Simulation summary

[DFT (PBEsol)] orthorhombic potassium lanthanum titanium oxide (KLaTi2O6) (space group Amm2): unit-cell volume = 235.8 Å³, number of formula units Z = 2
[DFT (PBE)] cubic thallium lead iodide (TlPbI3) (space group Pm-3m): unit-cell volume = 255.5 Å³, number of formula units Z = 1, volume per atom = 51.10 Å³
[MACE-MPA-0 (machine-learned potential)] orthorhombic TiCo2 intermetallic (space group Pnma): unit-cell volume = 145.8 Å³, number of atoms in the cell = 12
[HSE06+D3] monoclinic ordered SbScSe1.5Te1.5 (space group Cm): unit-cell volume (20 atoms) = 552.6 Å³
[DFT (PBEsol)] tetragonal FeCo5Cd2 intermetallic (space group I4/mmm): unit-cell volume = 202.1 Å³, number of atoms in the cell = 16
[MACE-MPA-0 (machine-learned potential)] tetragonal ReFePdNi5 intermetallic (space group P4/mmm): unit-cell volume = 97.54 Å³, number of atoms in the cell = 8
[PBE+D3(BJ)] TaReS2Se2 (space group P3m1): unit-cell volume (Z = 1) = 113.7 Å³
[r2SCAN meta-GGA] Zn9In(CN2)10 (space group P1): unit-cell volume (80 atoms) = 1067 Å³, volume per atom = 13.34 Å³
[DFT (PBEsol)] rhombohedral CaSrNF (space group R3m): unit-cell volume (hexagonal axes) = 201.7 Å³, number of formula units Z = 3
[r2SCAN meta-GGA] tetragonal CuHg2BS4 (space group I-4): unit-cell volume = 307.6 Å³, number of atoms in the cell = 16
[PBE+SOC] diamond (C): unit-cell volume = 46.32 Å³, number of atoms in the cell = 8
[HISS] hexagonal BaZnGa intermetallic (space group P-6m2): unit-cell volume (Z = 1) = 88.71 Å³
[r²SCAN+rVV10] monoclinic Te2S7 (space group C2): unit-cell volume (Z = 4) = 966.6 Å³, volume per atom = 26.85 Å³
[r2SCAN meta-GGA] trigonal Sc3Sb2S (space group P-3m1): unit-cell volume (6 atoms) = 136.1 Å³
[r²SCAN+rVV10] orthorhombic sodium tin oxide (Na2SnO2) (space group P212121): unit-cell volume (Z = 4) = 319.6 Å³
[r²SCAN+U] A-site-ordered perovskite LaCu3Fe4O12: unit-cell volume = 409.6 Å³, number of formula units Z = 2